beta-magnesium silver antimonide [P4/nmm, no. 129] by HSE06+SOC → S_undoped(300 K) 7 uV/K, S_undoped(600 K) 12 uV/K, S_undoped(900 K) 15 uV/K